Calculated properties

* WCo2RuP4 in P-6m2: r2SCAN ħω_p (intraband, unscreened) 3.61 eV, lowest of the three principal unscreened plasma energies 2.07 eV, energy of the lowest-lying plasmon 22.01 eV, negative of the ratio of the real to the imaginary part of the permittivity at 633 nm 0.13, absorptance averaged over the solar spectrum in the opaque limit 45 %, daylight transmission at 10 nm thickness 28 %
* Ag7Au3In2 in Cmmm: r2SCAN ħω_p (intraband, unscreened) 6.85 eV, lowest of the three principal unscreened plasma energies 6.78 eV, negative of the ratio of the real to the imaginary part of the permittivity at 633 nm 2.5, absorptance averaged over the solar spectrum in the opaque limit 15 %, daylight transmission at 10 nm thickness 39 %, spectral width of the hyperbolic regime 0.00 eV
* CaPd4Ag8 in I4/mmm: r2SCAN ħω_p (intraband, unscreened) 5.42 eV, lowest of the three principal unscreened plasma energies 5.36 eV, negative of the ratio of the real to the imaginary part of the permittivity at 633 nm 0.54, absorptance averaged over the solar spectrum in the opaque limit 33 %, daylight transmission at 10 nm thickness 38 %, spectral width of the hyperbolic regime 0.00 eV
* Sr2Pt5Zn5 in Pmmm: r2SCAN ħω_p (intraband, unscreened) 4.53 eV, lowest of the three principal unscreened plasma energies 3.28 eV, energy of the lowest-lying plasmon 11.69 eV, negative of the ratio of the real to the imaginary part of the permittivity at 633 nm 0.65, absorptance averaged over the solar spectrum in the opaque limit 36 %, daylight transmission at 10 nm thickness 35 %
* Ag5PSe6 in C2/m: r2SCAN ħω_p (intraband, unscreened) 2.71 eV, lowest of the three principal unscreened plasma energies 2.37 eV, energy of the lowest-lying plasmon 16.18 eV, absorptance averaged over the solar spectrum in the opaque limit 48 %, daylight transmission at 10 nm thickness 51 %, spectral width of the hyperbolic regime 0.00 eV
* Y5Ru4Pd in P4/mmm: r2SCAN ħω_p (intraband, unscreened) 5.23 eV, lowest of the three principal unscreened plasma energies 5.02 eV, energy of the lowest-lying plasmon 11.48 eV, negative of the ratio of the real to the imaginary part of the permittivity at 633 nm 0.29, absorptance averaged over the solar spectrum in the opaque limit 41 %, daylight transmission at 10 nm thickness 38 %
* BaCaZn in I4mm: r2SCAN ħω_p (intraband, unscreened) 3.26 eV, lowest of the three principal unscreened plasma energies 2.88 eV, energy of the lowest-lying plasmon 8.23 eV, negative of the ratio of the real to the imaginary part of the permittivity at 633 nm 0.62, absorptance averaged over the solar spectrum in the opaque limit 38 %, daylight transmission at 10 nm thickness 44 %
* La2Ni4BiAs3 in P-4m2: r2SCAN ħω_p (intraband, unscreened) 3.36 eV, lowest of the three principal unscreened plasma energies 2.76 eV, energy of the lowest-lying plasmon 14.98 eV, absorptance averaged over the solar spectrum in the opaque limit 47 %, daylight transmission at 10 nm thickness 29 %, spectral width of the hyperbolic regime 0.00 eV